First-principles data

Calculations on Zn<sub>4</sub>Ga<sub>3</sub>Al in C2/m with r2SCAN yield an absorption cross section per unit volume of a small sphere in water from 400 to 700 nm of 5.4 μm²/μm³ and an absorption cross section per unit volume of a small sphere in water from 700 to 1350 nm of 1.9 μm²/μm³.

With r2SCAN, we obtain for TiZnSn in Cmmm an absorption cross section per unit volume of a small sphere in water from 400 to 700 nm of 13 μm²/μm³ and an absorption cross section per unit volume of a small sphere in water from 700 to 1350 nm of 5.2 μm²/μm³.

With r2SCAN, we obtain for TiNbCo in Cmcm an absorption cross section per unit volume of a small sphere in water from 400 to 700 nm of 11 μm²/μm³ and an absorption cross section per unit volume of a small sphere in water from 700 to 1350 nm of 3.5 μm²/μm³.

With r2SCAN, we obtain for Nb6W5Al in Immm an absorption cross section per unit volume of a small sphere in water from 400 to 700 nm of 12 μm²/μm³ and an absorption cross section per unit volume of a small sphere in water from 700 to 1350 nm of 3.4 μm²/μm³.

Calculations on Sr<sub>3</sub>Ag<sub>2</sub>Sb<sub>4</sub> in C2/m with r2SCAN+rVV10 yield an absorption cross section per unit volume of a small sphere in water from 400 to 700 nm of 14 μm²/μm³ and an absorption cross section per unit volume of a small sphere in water from 700 to 1350 nm of 5.5 μm²/μm³.

With r2SCAN, we obtain for Sc<sub>8</sub>C<sub>4</sub>O in R-3m an absorption cross section per unit volume of a small sphere in water from 400 to 700 nm of 18 μm²/μm³ and an absorption cross section per unit volume of a small sphere in water from 700 to 1350 nm of 5.3 μm²/μm³.

Calculations on Pt<sub>6</sub>SnSb in P4/mmm with r2SCAN yield an absorption cross section per unit volume of a small sphere in water from 400 to 700 nm of 8.4 μm²/μm³ and an absorption cross section per unit volume of a small sphere in water from 700 to 1350 nm of 2.7 μm²/μm³.

With r2SCAN, we obtain for Ca<sub>5</sub>Au<sub>3</sub> in P6<sub>3</sub>/mcm an absorption cross section per unit volume of a small sphere in water from 400 to 700 nm of 59 μm²/μm³ and an absorption cross section per unit volume of a small sphere in water from 700 to 1350 nm of 4.4 μm²/μm³.

Calculations on Ba<sub>3</sub>Al<sub>2</sub>SnGe in Imm2 with r2SCAN yield an absorption cross section per unit volume of a small sphere in water from 400 to 700 nm of 13 μm²/μm³ and an absorption cross section per unit volume of a small sphere in water from 700 to 1350 nm of 4.3 μm²/μm³.

With r2SCAN, we obtain for YAg4Zn in C2/m an absorption cross section per unit volume of a small sphere in water from 400 to 700 nm of 21 μm²/μm³ and an absorption cross section per unit volume of a small sphere in water from 700 to 1350 nm of 4.9 μm²/μm³.

With r2SCAN, we obtain for InTa2S6 in P-3m1 an absorption cross section per unit volume of a small sphere in water from 400 to 700 nm of 14 μm²/μm³ and an absorption cross section per unit volume of a small sphere in water from 700 to 1350 nm of 4.9 μm²/μm³.

With r2SCAN, we obtain for MgRh<sub>4</sub>Si<sub>6</sub> in I-42m an absorption cross section per unit volume of a small sphere in water from 400 to 700 nm of 9.8 μm²/μm³ and an absorption cross section per unit volume of a small sphere in water from 700 to 1350 nm of 6.6 μm²/μm³.

Calculations on Ba<sub>2</sub>AuIn<sub>3</sub>Ga<sub>4</sub> in P-4m2 with r2SCAN yield an absorption cross section per unit volume of a small sphere in water from 400 to 700 nm of 15 μm²/μm³ and an absorption cross section per unit volume of a small sphere in water from 700 to 1350 nm of 5.9 μm²/μm³.

Calculations on UB<sub>4</sub> in P4/mbm with r2SCAN yield an absorption cross section per unit volume of a small sphere in water from 400 to 700 nm of 15 μm²/μm³ and an absorption cross section per unit volume of a small sphere in water from 700 to 1350 nm of 4.6 μm²/μm³.

Calculations on YPdAs in P-62m with r2SCAN yield an absorption cross section per unit volume of a small sphere in water from 400 to 700 nm of 11 μm²/μm³ and an absorption cross section per unit volume of a small sphere in water from 700 to 1350 nm of 3.1 μm²/μm³.

With r2SCAN, we obtain for La<sub>2</sub>Cu<sub>3</sub>AuSn<sub>4</sub> in P-4m2 an absorption cross section per unit volume of a small sphere in water from 400 to 700 nm of 16 μm²/μm³ and an absorption cross section per unit volume of a small sphere in water from 700 to 1350 nm of 6.5 μm²/μm³.

Calculations on NbNi<sub>4</sub>In in Cmcm with r2SCAN yield an absorption cross section per unit volume of a small sphere in water from 400 to 700 nm of 8.9 μm²/μm³ and an absorption cross section per unit volume of a small sphere in water from 700 to 1350 nm of 2.9 μm²/μm³.

With r2SCAN, we obtain for Nb<sub>2</sub>PtAl in P4/mmm an absorption cross section per unit volume of a small sphere in water from 400 to 700 nm of 16 μm²/μm³ and an absorption cross section per unit volume of a small sphere in water from 700 to 1350 nm of 3.9 μm²/μm³.

With r2SCAN, we obtain for Zr11Sb18 in I-42d an absorption cross section per unit volume of a small sphere in water from 400 to 700 nm of 11 μm²/μm³ and an absorption cross section per unit volume of a small sphere in water from 700 to 1350 nm of 5.8 μm²/μm³.

Calculations on Sc4MgPd2Zn in R-3m with r2SCAN yield an absorption cross section per unit volume of a small sphere in water from 400 to 700 nm of 23 μm²/μm³ and an absorption cross section per unit volume of a small sphere in water from 700 to 1350 nm of 9.7 μm²/μm³.

Calculations on Mg<sub>2</sub>HfPd<sub>3</sub> in Cmmm with r2SCAN yield an absorption cross section per unit volume of a small sphere in water from 400 to 700 nm of 26 μm²/μm³ and an absorption cross section per unit volume of a small sphere in water from 700 to 1350 nm of 5.3 μm²/μm³.

With r2SCAN, we obtain for Ba<sub>2</sub>AgAu<sub>4</sub>Si<sub>3</sub> in P-4m2 an absorption cross section per unit volume of a small sphere in water from 400 to 700 nm of 22 μm²/μm³ and an absorption cross section per unit volume of a small sphere in water from 700 to 1350 nm of 7.3 μm²/μm³.

Calculations on AuAl<sub>7</sub> in Fm-3m with r2SCAN yield an absorption cross section per unit volume of a small sphere in water from 400 to 700 nm of 5.2 μm²/μm³ and an absorption cross section per unit volume of a small sphere in water from 700 to 1350 nm of 1.4 μm²/μm³.

With r2SCAN, we obtain for Pa<sub>7</sub>Te in Fm-3m an absorption cross section per unit volume of a small sphere in water from 400 to 700 nm of 9.1 μm²/μm³ and an absorption cross section per unit volume of a small sphere in water from 700 to 1350 nm of 2.6 μm²/μm³.

With r2SCAN, we obtain for Ti2AgAl in P4/mmm an absorption cross section per unit volume of a small sphere in water from 400 to 700 nm of 18 μm²/μm³ and an absorption cross section per unit volume of a small sphere in water from 700 to 1350 nm of 7.0 μm²/μm³.

With r2SCAN, we obtain for CaRh4Ga2Si in R-3m an absorption cross section per unit volume of a small sphere in water from 400 to 700 nm of 17 μm²/μm³ and an absorption cross section per unit volume of a small sphere in water from 700 to 1350 nm of 6.0 μm²/μm³.

Calculations on BaAu<sub>2</sub>Zn<sub>2</sub> in P4/nmm with r2SCAN yield an absorption cross section per unit volume of a small sphere in water from 400 to 700 nm of 20 μm²/μm³ and an absorption cross section per unit volume of a small sphere in water from 700 to 1350 nm of 5.1 μm²/μm³.

With r2SCAN, we obtain for Ho<sub>6</sub>Zn<sub>23</sub> in Fm-3m an absorption cross section per unit volume of a small sphere in water from 400 to 700 nm of 12 μm²/μm³ and an absorption cross section per unit volume of a small sphere in water from 700 to 1350 nm of 3.6 μm²/μm³.

Calculations on Ba<sub>3</sub>RhIn in C2/m with r2SCAN yield an absorption cross section per unit volume of a small sphere in water from 400 to 700 nm of 21 μm²/μm³ and an absorption cross section per unit volume of a small sphere in water from 700 to 1350 nm of 6.9 μm²/μm³.

Calculations on Rh<sub>4</sub>GaSb in Cmcm with r2SCAN yield an absorption cross section per unit volume of a small sphere in water from 400 to 700 nm of 14 μm²/μm³ and an absorption cross section per unit volume of a small sphere in water from 700 to 1350 nm of 3.4 μm²/μm³.

Calculations on Pt<sub>6</sub>Zn<sub>5</sub>Ge in Immm with r2SCAN yield an absorption cross section per unit volume of a small sphere in water from 400 to 700 nm of 23 μm²/μm³ and an absorption cross section per unit volume of a small sphere in water from 700 to 1350 nm of 4.6 μm²/μm³.

Calculations on Cr5Os in P4/mmm with r2SCAN yield an absorption cross section per unit volume of a small sphere in water from 400 to 700 nm of 6.6 μm²/μm³ and an absorption cross section per unit volume of a small sphere in water from 700 to 1350 nm of 2.6 μm²/μm³.